First-principles data

- barium indium nitride (Ba$_3$InN) [No. 221]: r2SCAN+rVV10 cell volume (Z = 1) 171.9 Å³